{"compound": "C14 Laves phase Cd2Yb", "method": "r2SCAN meta-GGA", "rms thermal displacement of Yb atoms parallel to c at 298 K [angstrom]": 0.107, "square root of the mean-square displacement (MSD) of Yb along an axis normal to c at 298 K [angstrom]": 0.109, "rms thermal displacement of Cd atoms parallel to c at 298 K [angstrom]": 0.107, "square root of the mean-square displacement (MSD) of Cd along an axis normal to c at 298 K [angstrom]": 0.113}
{"compound": "YBiIrSe5", "space_group": "Pmc21", "method": "r²SCAN+rVV10", "density [g/cm³]": 8.11, "formation energy with respect to competing phases [meV per atom]": 111, "E_coh per atom [eV/atom]": 4.37, "electronic DOS g(E_F) [per eV per atom]": 0.33}